DFT (r2SCAN) run on amorphous Co35Fe27B24Si14 (remark: a learned potential made the glass) finished: vibrational entropy at 300 K = 2.73 k_B per atom, zero-point energy = 55.3 meV/atom